First-principles data

Compound, Space group, System, Functional, Remark, Result, expt.
Bi2ZnTiO6, "Cm, no. 8", -, r2SCAN+rVV10, -, electron density of states mass 0.47 m_e; effective density of conduction states at 300 K 8.2e+18 per cm³; distance to the next conduction band 0.09 eV; hole mass 1.2 m_e; hole density of states mass 2.3 m_e; effective density of valence states at 300 K 9e+19 per cm³, -
InI2, "Pnna, no. 52", -, r2SCAN+rVV10, -, formation energy -0.58 eV/atom, -
Y3Ru, "Pnma, no. 62", -, DFT (r2SCAN), "metallic, and in good metals electrons carry most of the heat", electronic thermal conductivity by Wiedemann Franz at 300 K 5.5 W/(m K); bulk over shear modulus 2.22; longitudinal sound speed 4.18 km/s; transverse sound speed 2.22 km/s; mean sound speed 2.48 km/s; Debye temperature 246 K; minimum lattice thermal conductivity 0.53 W/(m K), -
non-crystalline (SnO2)0.53(ZnO)0.4(GeO2)0.07, -, -, DFT (r2SCAN), a learned potential made the glass, static dielectric constant 14.437, -
Ba5Ga2Sn5, "C2/m, no. 12", -, DFT (r2SCAN), -, plasma frequency 2.48 eV; rms Fermi velocity 4.90 ×10⁵ m/s; resistivity times mean free path 41.3 ×10⁻¹⁶ Ω m²; lowest plasma frequency 1.25 eV; highest plasma frequency 3.88 eV; resistivity times mean free path along best axis 18.4 ×10⁻¹⁶ Ω m², -
Ni2AuZn3, "P4/mmm, no. 123", -, DFT (r2SCAN), -, states at Fermi level with spin-orbit coupling 0.36 per eV per atom, -
CaY3Pd4, P4/mmm, -, DFT (r2SCAN), -, states at the Fermi level per eV per atom of its element (Ca 3d) 0.31; states at the Fermi level per eV per atom of its element (Y 4d) 0.70; states at the Fermi level per eV per atom of its element (Pd 4d) 0.15, -
Bi3Ir in contact with Al2O3, -, -, r2SCAN with HSE06 band edges, a learned potential made the glass; doubtful, hole barrier 4.163 eV, -
arsenene on SnSb2Te4, -, -, HSE06 with r2SCAN's spin-orbit shift, -, theoretical lower sheet's gap 0.585 eV; theoretical upper sheet's gap 2.117 eV, -
gamma-PdCl2, -, -, r2SCAN+rVV10, -, rms displacement along one axis at 298 K (Pd) 0.113 Å; rms displacement along one axis at 298 K (Cl) 0.135 Å, -
La2YRhPd2Sn3, Amm2, -, DFT (r2SCAN), -, absorption of a small sphere in water (400 to 700 nm) 13 μm²/μm³; absorption of a small sphere in water (700 to 1350 nm) 3.9 μm²/μm³, -
Cr2CoGa, "Immm, no. 71", -, DFT (r2SCAN), -, magnetic moment 0.00 μB/atom, -
Ta2MnAu9, "P4/mmm, no. 123", -, DFT-PBEsol, doubtful, mean distance to the nearest neighbour 2.848 Å; lattice constant c 11.88 Å, -
rock-salt CaTe, "Fm-3m, no. 225", -, DFT (r2SCAN), -, longitudinal speed of sound in a polycrystal 4.203 km/s; transverse speed of sound in a polycrystal 2.488 km/s; elastic Debye temperature 256.8 K, -
CsBe2MoF8, "R-3, no. 148", -, r2SCAN+U, -, formation energy -3.23 eV/atom, -
Ca3Pd4P4, "Immm, no. 71", -, DFT (r2SCAN), -, magnetic moment 0.00 μB/atom, -
V4GeSiN2, P-6m2, "(11-20) surface, 7.3 Å film", vdW-DF3-opt2, -, work function 4.43 eV, -
Zr4Zn3In, "P4/mmm, no. 123", -, DFT (r2SCAN), -, absorption of a small sphere in water (400 to 700 nm) 14 μm²/μm³; absorption of a small sphere in water (700 to 1350 nm) 4.8 μm²/μm³, -
Ni2PdAsTe, "P2_1/m, no. 11", -, DFT (r2SCAN), -, volume 16.8 Å³/atom, -
Ta2O5, "C2/m, no. 12", -, r2SCAN+rVV10, -, cohesive energy with spin-orbit coupling 7.38 eV/atom, Ta2O5 (rhombic): cohesive energy 7.1745 eV per atom (0 K)
Zr2Se2S, Immm, -, hybrid DFT (HSE06), -, theoretical band gap 0.00 eV, -
CaZnOS, P63mc, Tl on Ca's site, "r2SCAN, against HSE06's band edges", -, "defect's acceptor level, above the valence-band top 1.89 eV; defect's deepest level, from the nearer band edge 1.89 eV; peak of the defect's emission 1.38 eV; defect's classical barrier to capture 0.62 eV", -
Sn2Sb2Te5, "P-3m1, no. 164", -, HSE06+SOC, -, "undoped Seebeck coefficient (a, 300 K) 78 μV/K; undoped Seebeck coefficient (a, 600 K) 119 μV/K; undoped Seebeck coefficient (a, 900 K) 94 μV/K; undoped Seebeck coefficient (c, 300 K) 223 μV/K; undoped Seebeck coefficient (c, 600 K) 375 μV/K; undoped Seebeck coefficient (c, 900 K) 304 μV/K", -
Ti2Pt9In, P4/mmm, -, DFT (r2SCAN), -, density of states within about 0.4 eV of the Fermi level 0.391 states/eV per atom, -
NASICON NaSn2(PO4)3, "R-3c, no. 167", -, DFT (r2SCAN), -, energy above hull 0.0 meV/atom; cohesive energy 5.15 eV/atom; density 3.75 g/cm³; formation energy with spin-orbit coupling -2.265 eV/atom, -
Na6OTe2, "P-3m1, no. 164", -, r2SCAN+D3(BJ)-ATM, -, electron effective mass 0.24 m_e, -
chalcopyrite AgAlS2, I-42d, -, DFT (r2SCAN), without LO-TO splitting, highest zone-center phonon 443 cm-1, -
In2TiO3, Pnma, "(100) surface, ending in O over O and In", r2SCAN+U, -, tensile surface stress averaged over directions -0.2 N/m, -
Ti2Cu3, "I4/mmm, no. 139", "(101) surface, outermost layer a half layer of Cu, subsurface Cu and Ti", DFT (r2SCAN), -, tensile surface stress averaged over directions 1.7 N/m, -
EuAuZn2Ge, "Fmm2, no. 42", -, DFT (r2SCAN), -, volume 19.8 Å³/atom, -
Ba3ZrNb2O9, "P-3m1, no. 164", -, hybrid DFT (HSE06), -, theoretical band gap 0.00 eV, -
NiMn2Se3, "P2_1/m, no. 11", -, r2SCAN+rVV10, -, mean Bader basin volume (Ni) 11.9 Å³; mean Bader basin volume (Mn) 11.8 Å³; mean Bader basin volume (Se) 26.8 Å³, -